Simulation summary

compound, space group, theory, "cell volume (hexagonal axes, 30 atoms) [Å³]"
rhombohedral V₂B₂N, R3̄m, DFT-PBE, 247.8